First-principles data

Task: estimate the WC result for Sr<sub>4</sub>Se<sub>3</sub>O [Pm-3m, #221] (remark: doubtful: the cell and its end members may not have kept one structure).
Answer: E<sub>mix</sub> (ref. SrO and SrSe, both Fm-3m) 225.3 meV atom⁻¹